Calculated properties

Within DFT-PBEsol, Cu5As (Cmmm) (on the lattice of Fe5As) is found to have a lowest optical phonon frequency at Γ (imaginary shown as negative) of -41.28 cm-1.

NbTaW₂Si₂ (Fmm2, No. 42) was studied in DFT-PBEsol, where its lowest optical phonon frequency at Γ (imaginary shown as negative) equals 104.9 cm-1, its electron-phonon coupling strength λ equals 0.732 and its mean free path le of conduction electrons at 300 K equals 2.627 nm.